At the r²SCAN+rVV10 level, Zn2CrS4 [Fmm2] shows a magnetic moment of 0.29 μB/atom. According to r²SCAN, a (100)-oriented slab of InGaN2 (about 8 Å thick ({11-20} on the underlying hexagonal axes), with Al for the outermost In) has an electron affinity of 4.32 eV. According to r²SCAN+rVV10 shifted to the HSE06 gap, monoclinic Na3Sr2UTe6 [C2/m, no. 12] has a refractive index for 589 nm light polarised at an angle of 38° to the a-axis of 2.59, a RI at 589 nm (along b) of 2.65 and a principal index of refraction at λ = 589 nm with vibration direction 17° from c of 2.81. According to r²SCAN with HSE06 band edges, ZnSe(110) with an ErSi overlayer (remark: this method failed a lab check: a barrier's change between two contacts on one III–V crystal; this method failed a lab check: a barrier's change between two nitrides or other such compounds on Si or Ge; 4f levels left out) has an n-type Schottky barrier height of 0.07 eV and a p-type Schottky barrier height of 2.22 eV. At the r²SCAN level, monoclinic AgZn4Al [C2/c, no. 15] shows a plasma frequency of 7.01 eV, a vF,rms of 11.4 ×10⁵ m/s, an electrical resistivity times electron MFP of 12.3 ×10⁻¹⁶ Ω m², a minimum plasma energy ħω_p of 6.76 eV, an ωp,max of 7.42 eV and an electrical resistivity times electron mean free path (ρ·λ) for transport along the best axis of 11.3 ×10⁻¹⁶ Ω m². According to r²SCAN+rVV10, triclinic C15H13Cl3LuN3O [P-1, no. 2] has a 2p-projected electron count per N site in the occupied bands of 3.6, a centroid of the occupied N 2p PDOS (E_VBM = 0) of -4.11 eV, a 1s-projected electron count per H site in the occupied bands of 0.6, a centroid of the occupied H 1s PDOS (E_VBM = 0) of -5.81 eV, a 5d-projected electron count per Lu site in the occupied bands of 1.3 and a centroid of the occupied Lu 5d PDOS (E_VBM = 0) of -2.12 eV. At the r²SCAN level, hexagonal BaPdAg [P-6m2, no. 187] shows a 5p-projected electron count per Ba site in the occupied bands of 6.0, a barycentre of the filled part of the Ba 5p band referenced to the Fermi energy of -13.67 eV, a 4d-projected electron count per Pd site in the occupied bands of 9.7, a barycentre of the filled part of the Pd 4d band referenced to the Fermi energy of -2.11 eV, a 4d-projected electron count per Ag site in the occupied bands of 9.9 and a barycentre of the filled part of the Ag 4d band referenced to the Fermi energy of -4.76 eV. According to r²SCAN, La6ZnSn2 [P-62m] has a magnetic moment of 0.25 μB/atom.